Calculated properties

HSE06 + SOC gives electrons as charge carriers in Ruddlesden–Popper SnCs2I2Cl2 (I4/mmm, #139) a (PF/τ)_max (300 K) of 5.6 ×10¹⁰ W/(m K² s), a (PF/τ)_max (600 K) of 18 ×10¹⁰ W/(m K² s) and a (PF/τ)_max (900 K) of 34 ×10¹⁰ W/(m K² s). r2SCAN + SOC gives electrons as charge carriers in monoclinic ordered In0.5Al0.5S (C2/c, #15) (remark: The undoped crystal's own electrons and holes change the coefficient by 10 μV/K or more up to 10¹⁸ per cm³ at 900 K, and the second set's often at heavier doping and lower temperature too. Those values hang on the gap, and on giving electrons and holes the same relaxation time. r2SCAN usually makes a gap too narrow. HSE06 gives these bands a gap of 0.92 eV) a maximum PF/τ at 600 K with a Seebeck coefficient of at least 100 μV/K in magnitude of 9.4 ×10¹⁰ W/(m K² s) and a maximum PF/τ at 900 K with a Seebeck coefficient of at least 100 μV/K in magnitude of 20 ×10¹⁰ W/(m K² s). HSE06 + SOC predicts that electrons as charge carriers in orthorhombic Ag2GeSeS2 (Cmc2_1, #36) has a (PF/τ)_max (300 K) of 1.7 ×10¹⁰ W/(m K² s), a (PF/τ)_max (600 K) of 4.5 ×10¹⁰ W/(m K² s) and a (PF/τ)_max (900 K) of 7.8 ×10¹⁰ W/(m K² s). r2SCAN + SOC gives electrons as charge carriers in monoclinic Sc2Se2S (C2/m, #12) (remark: The undoped crystal's own electrons and holes change the coefficient by 10 μV/K or more up to 10¹⁸ per cm³ at 900 K, and the second set's often at heavier doping and lower temperature too. Those values hang on the gap, and on giving electrons and holes the same relaxation time. r2SCAN usually makes a gap too narrow. HSE06 gives these bands a gap of 1.41 eV) a (PF/τ)_max (300 K) of 13 ×10¹⁰ W/(m K² s), a (PF/τ)_max (600 K) of 31 ×10¹⁰ W/(m K² s) and a (PF/τ)_max (900 K) of 48 ×10¹⁰ W/(m K² s). r2SCAN + SOC predicts that electrons as charge carriers in hexagonal SnBaGe3O9 (P-6c2, #188) has a (PF/τ)_max (300 K) of 2.6 ×10¹⁰ W/(m K² s), a (PF/τ)_max (600 K) of 7.0 ×10¹⁰ W/(m K² s) and a (PF/τ)_max (900 K) of 13 ×10¹⁰ W/(m K² s). HSE06 + SOC gives p-type conduction in rhombohedral GST124 (R3m, #160) a maximum PF/τ at 900 K with a Seebeck coefficient of at least 100 μV/K in magnitude of 11 ×10¹⁰ W/(m K² s). HSE06 + SOC predicts that electrons in Zr3GeO8 (I-42m) has a (PF/τ)_max (300 K) of 22 ×10¹⁰ W/(m K² s), a (PF/τ)_max (600 K) of 46 ×10¹⁰ W/(m K² s) and a (PF/τ)_max (900 K) of 53 ×10¹⁰ W/(m K² s). r2SCAN + SOC gives p-type conduction in tetragonal strontium molybdate a (PF/τ)_max (300 K) of 18 ×10¹⁰ W/(m K² s), a (PF/τ)_max (600 K) of 26 ×10¹⁰ W/(m K² s) and a (PF/τ)_max (900 K) of 26 ×10¹⁰ W/(m K² s). HSE06 + SOC predicts that electrons as charge carriers in monoclinic ZnGeAsP (Cc, #9) has a maximum PF/τ at room temperature with a Seebeck coefficient of at least 100 μV/K in magnitude of 21 ×10¹⁰ W/(m K² s). r2SCAN + SOC gives p-type conduction in trigonal Na2BaMgP2O8 (P-3, #147) a (PF/τ)_max (300 K) of 24 ×10¹⁰ W/(m K² s), a (PF/τ)_max (600 K) of 30 ×10¹⁰ W/(m K² s) and a (PF/τ)_max (900 K) of 30 ×10¹⁰ W/(m K² s). HSE06 + SOC predicts that electrons as charge carriers in orthorhombic tungsten difluoride dioxide (Cmcm, #63) has a (PF/τ)_max (300 K) of 14 ×10¹⁰ W/(m K² s), a (PF/τ)_max (600 K) of 25 ×10¹⁰ W/(m K² s) and a (PF/τ)_max (900 K) of 37 ×10¹⁰ W/(m K² s). HSE06 + SOC predicts that electrons as charge carriers in cubic In6PtGe2O9 (Fm-3m, #225) has a (PF/τ)_max (300 K) of 9.0 ×10¹⁰ W/(m K² s), a (PF/τ)_max (600 K) of 25 ×10¹⁰ W/(m K² s) and a (PF/τ)_max (900 K) of 43 ×10¹⁰ W/(m K² s). r2SCAN + SOC predicts that electrons as charge carriers in monoclinic V2Bi4O11 (Cm, #8) has a (PF/τ)_max (300 K) of 3.4 ×10¹⁰ W/(m K² s), a (PF/τ)_max (600 K) of 9.2 ×10¹⁰ W/(m K² s) and a (PF/τ)_max (900 K) of 14 ×10¹⁰ W/(m K² s). r2SCAN + SOC predicts that electrons as charge carriers in α-strontium cyanamide has a (PF/τ)_max (300 K) of 3.5 ×10¹⁰ W/(m K² s), a (PF/τ)_max (600 K) of 9.7 ×10¹⁰ W/(m K² s) and a (PF/τ)_max (900 K) of 17 ×10¹⁰ W/(m K² s). r2SCAN + SOC gives electrons as charge carriers in kesterite ZnAg2GeSe4 (remark: The undoped crystal's own electrons and holes change the coefficient by 10 μV/K or more up to 10¹⁸ per cm³ at 900 K, and the second set's often at heavier doping and lower temperature too. Those values hang on the gap, and on giving electrons and holes the same relaxation time. r2SCAN usually makes a gap too narrow. HSE06 gives these bands a gap of 1.23 eV) a (PF/τ)_max (300 K) of 1.2 ×10¹⁰ W/(m K² s), a (PF/τ)_max (600 K) of 3.2 ×10¹⁰ W/(m K² s) and a (PF/τ)_max (900 K) of 7.8 ×10¹⁰ W/(m K² s). r2SCAN + SOC predicts that electrons as charge carriers in orthorhombic Zn2NBr (Pna2_1, #33) has a (PF/τ)_max (300 K) of 2.0 ×10¹⁰ W/(m K² s), a (PF/τ)_max (600 K) of 5.5 ×10¹⁰ W/(m K² s) and a (PF/τ)_max (900 K) of 9.9 ×10¹⁰ W/(m K² s). HSE06 hybrid DFT gives electrons in NaPrTiO4 (P4/nmm) a (PF/τ)_max (300 K) of 8.9 ×10¹⁰ W/(m K² s), a (PF/τ)_max (600 K) of 17 ×10¹⁰ W/(m K² s) and a (PF/τ)_max (900 K) of 25 ×10¹⁰ W/(m K² s). HSE06 + SOC predicts that holes in YCd4O(BO3)3 (Cm) has a (PF/τ)_max (300 K) of 9.4 ×10¹⁰ W/(m K² s), a (PF/τ)_max (600 K) of 14 ×10¹⁰ W/(m K² s) and a (PF/τ)_max (900 K) of 16 ×10¹⁰ W/(m K² s). r2SCAN + SOC gives electrons as charge carriers in ilmenite-type zinc metagermanate (R-3, #148) a (PF/τ)_max (300 K) of 2.1 ×10¹⁰ W/(m K² s), a (PF/τ)_max (600 K) of 5.8 ×10¹⁰ W/(m K² s) and a (PF/τ)_max (900 K) of 11 ×10¹⁰ W/(m K² s). r2SCAN + SOC predicts that electrons as charge carriers in rhombohedral ZnNdPO (R-3m, #166) has a (PF/τ)_max (300 K) of 17 ×10¹⁰ W/(m K² s), a (PF/τ)_max (600 K) of 47 ×10¹⁰ W/(m K² s) and a (PF/τ)_max (900 K) of 68 ×10¹⁰ W/(m K² s). r2SCAN + SOC gives holes in AlSb (F-43m) a (PF/τ)_max (300 K) of 5.5 ×10¹⁰ W/(m K² s), a (PF/τ)_max (600 K) of 19 ×10¹⁰ W/(m K² s) and a (PF/τ)_max (900 K) of 41 ×10¹⁰ W/(m K² s). r2SCAN + SOC predicts that electrons as charge carriers in tetragonal Al2BeSiN4 (I-42m, #121) has a maximum PF/τ at room temperature with a Seebeck coefficient of at least 100 μV/K in magnitude of 2.8 ×10¹⁰ W/(m K² s) and a maximum PF/τ at 600 K with a Seebeck coefficient of at least 100 μV/K in magnitude of 19 ×10¹⁰ W/(m K² s). r2SCAN + SOC predicts that electrons as charge carriers in monoclinic PtMgBi2O6 (P2_1/c, #14) has a (PF/τ)_max (300 K) of 12 ×10¹⁰ W/(m K² s), a (PF/τ)_max (600 K) of 31 ×10¹⁰ W/(m K² s) and a (PF/τ)_max (900 K) of 44 ×10¹⁰ W/(m K² s). r2SCAN + SOC gives p-type conduction in monoclinic SnTe2S6 (C2/m, #12) (remark: The undoped crystal's own electrons and holes change the coefficient by 10 μV/K or more up to 10¹⁸ per cm³ at 600 K and up to 10¹⁹ at 900 K, and the second set's often at heavier doping and lower temperature too. Those values hang on the gap, and on giving electrons and holes the same relaxation time. r2SCAN usually makes a gap too narrow. HSE06 gives these bands a gap of 1.13 eV) a (PF/τ)_max (300 K) of 27 ×10¹⁰ W/(m K² s), a (PF/τ)_max (600 K) of 50 ×10¹⁰ W/(m K² s) and a (PF/τ)_max (900 K) of 67 ×10¹⁰ W/(m K² s). r2SCAN + SOC predicts that electrons as charge carriers in orthorhombic TaSr2N3 (Cmc2_1, #36) has a maximum PF/τ at room temperature with a Seebeck coefficient of at least 100 μV/K in magnitude of 3.0 ×10¹⁰ W/(m K² s) and a maximum PF/τ at 600 K with a Seebeck coefficient of at least 100 μV/K in magnitude of 13 ×10¹⁰ W/(m K² s). HSE06 + SOC predicts that holes in BaGeTeO6 (P-31c) has a (PF/τ)_max (300 K) of 18 ×10¹⁰ W/(m K² s), a (PF/τ)_max (600 K) of 19 ×10¹⁰ W/(m K² s) and a (PF/τ)_max (900 K) of 18 ×10¹⁰ W/(m K² s). HSE06 + SOC gives p-type conduction in rhombohedral Au3AsS3 (R3c, #161) a (PF/τ)_max (300 K) of 3.6 ×10¹⁰ W/(m K² s), a (PF/τ)_max (600 K) of 9.4 ×10¹⁰ W/(m K² s) and a (PF/τ)_max (900 K) of 14 ×10¹⁰ W/(m K² s). HSE06 + SOC gives electrons as charge carriers in orthorhombic Y2GeNbN5 (Cmc2_1, #36) a (PF/τ)_max (300 K) of 3.9 ×10¹⁰ W/(m K² s), a (PF/τ)_max (600 K) of 11 ×10¹⁰ W/(m K² s) and a (PF/τ)_max (900 K) of 20 ×10¹⁰ W/(m K² s). HSE06 hybrid DFT gives electrons in KPrTe2 (R-3m) a (PF/τ)_max (300 K) of 12 ×10¹⁰ W/(m K² s), a (PF/τ)_max (600 K) of 34 ×10¹⁰ W/(m K² s) and a (PF/τ)_max (900 K) of 61 ×10¹⁰ W/(m K² s). HSE06 + SOC predicts that electrons as charge carriers in trigonal molybdenum sulfide selenide (P-3m1, #164) has a (PF/τ)_max (300 K) of 27 ×10¹⁰ W/(m K² s), a (PF/τ)_max (600 K) of 66 ×10¹⁰ W/(m K² s) and a (PF/τ)_max (900 K) of 92 ×10¹⁰ W/(m K² s). HSE06 + SOC gives electrons as charge carriers in orthorhombic AlBa3P3 (Cmce, #64) a (PF/τ)_max (300 K) of 3.7 ×10¹⁰ W/(m K² s), a (PF/τ)_max (600 K) of 9.6 ×10¹⁰ W/(m K² s) and a (PF/τ)_max (900 K) of 16 ×10¹⁰ W/(m K² s). r2SCAN + SOC gives p-type conduction in cubic AlRhRuTi (F-43m, #216) (remark: The undoped crystal's own electrons and holes change the coefficient by 10 μV/K or more up to 10¹⁹ per cm³ at 300 K, up to 10²⁰ at 600 K and up to 10²⁰ at 900 K, and the second set's often at heavier doping and lower temperature too. Those values, of which some even have their sign reversed, hang on the gap, and on giving electrons and holes the same relaxation time. HSE06 gives these bands a gap of 0.45 eV) a maximum PF/τ at room temperature with a Seebeck coefficient of at least 100 μV/K in magnitude of 7.8 ×10¹⁰ W/(m K² s), a maximum PF/τ at 600 K with a Seebeck coefficient of at least 100 μV/K in magnitude of 21 ×10¹⁰ W/(m K² s) and a maximum PF/τ at 900 K with a Seebeck coefficient of at least 100 μV/K in magnitude of 42 ×10¹⁰ W/(m K² s).